MoCrP$_{2}$ (#164), 1 + 1 superlattice by HSE -> formation energy -0.4 eV per atom
amorphous Ge31As19Se50 by r²SCAN+rVV10 (remark: a learned potential made the glass; this method failed its lab check; its conductivities tend to be low) -> Allen-Feldman thermal conductivity at 300 K 0.172 W/(m K), thermal diffusivity at 300 K 0.123 mm²/s
AgBiSeS (P63mc) by r²SCAN + SOC (remark: The undoped crystal's own electrons and holes change the coefficient by 10 μV/K or more up to 10¹⁹ per cm³ at 600 K and up to 10²⁰ at 900 K, and the second set's often at heavier doping and lower temperature too. Those values, of which some even have their sign reversed, hang on the gap, and on giving electrons and holes the same relaxation time. r2SCAN usually makes a gap too narrow. HSE06 gives these bands a gap of 0.85 eV) -> undoped conductivity over relaxation time (a, 600 K) 0.065 ×10¹⁸ per Ω m s, undoped conductivity over relaxation time (a, 900 K) 0.73 ×10¹⁸ per Ω m s, undoped conductivity over relaxation time (c, 600 K) 0.0078 ×10¹⁸ per Ω m s, undoped conductivity over relaxation time (c, 900 K) 0.092 ×10¹⁸ per Ω m s
Pt$_{7}$ScCa$_{2}$P$_{3}$ (#119), element: P by r²SCAN, harmonic -> lowest optical phonon at Γ (negative if imaginary) by r2SCAN 50 cm⁻¹, highest phonon at Γ without the LO shift by r2SCAN 417 cm⁻¹, lowest phonon among the waves that double the cell (negative if imaginary) by r2SCAN 23 cm⁻¹, most imaginary phonon (negative, or 0 if there is none) by r2SCAN 0 cm⁻¹, top of the phonon spectrum by r2SCAN 417 cm⁻¹, mean phonon frequency by r2SCAN 181 cm⁻¹
CuK$_{4}$CsAs$_{2}$ (#194) by r²SCAN+rVV10 -> elastic constant (C11) 34.0 GPa, elastic constant (C12) 15.0 GPa, elastic constant (C13) 5.0 GPa, elastic constant (C33) 50.0 GPa, elastic constant (C44) 3.4 GPa
BN(110) (F$\bar{4}$3m) grown on IrO$_{2}$(100) (P4$_{2}$/mnm) by r²SCAN+rVV10 (remark: an idealized interface; this method failed its lab check) -> inverse interface capacitance with relaxed ions -2.1 m²/F, added equivalent oxide thickness with relaxed ions -0.7 Å
RuNaCsBr$_{6}$ (#5) by r²SCAN+rVV10 -> distance to the next valence band of its spin 0.51 eV
FeZnMg$_{6}$O$_{8}$ (#123) by r²SCAN+U -> electron density of states mass 0.36 m_e, effective density of conduction states at 300 K 5.5e+18 per cm³, distance to the next conduction band of its spin 0.65 eV, hole mass 29 m_e, hole density of states mass 11 m_e, effective density of valence states at 300 K 9.6e+20 per cm³